| Compound | Symmetry | Method | net magnetic moment μ [μB/atom] |
|---|---|---|---|
| LiV7As8 | C2/m | r2SCAN | 0.1 |
| Al1 C1 Ta3 | Cmcm, orthorhombic | r2SCAN | 0.0 |
| Cl1 Gd1 H1 I1 | P3̄m1, trigonal | r2SCAN+rVV10 | 0.0 |
| B3 Na1 S5 | Pna2₁, orthorhombic | r2SCAN+rVV10 | 0.0 |